Computed values

formula & symmetry & theory & D(EF) [per eV per atom] \\
\hline
LiEu2IrO6 & P21/c & r²SCAN & 0.68 \\
hexagonal Ti2RuGa3 & No. 194 & r²SCAN & 0.49 \\
orthorhombic Sc6Mg5Sn & No. 65 & r²SCAN & 0.73 \\
monoclinic La5In4 & No. 12 & r²SCAN & 0.66 \\
hexagonal Ti3NbAl3 & No. 176 & r²SCAN & 0.43 \\
monoclinic La6BiTe5 & No. 12 & r²SCAN+rVV10 & 0.62 \\
HfTa2Si & Cmcm & r²SCAN & 0.54 \\
tetragonal NbRh3In2 & No. 123 & r²SCAN & 0.51 \\
rhombohedral ordered LaMg1.5Zn0.5 & No. 166 & r²SCAN & 0.63 \\
monoclinic Sr2ZrTaO6 & No. 12 & r²SCAN & 0.22 \\
cubic PtGaGe & No. 216 & r²SCAN & 0.31 \\
triclinic FeNi3Pd & No. 2 & r²SCAN & 0.67 \\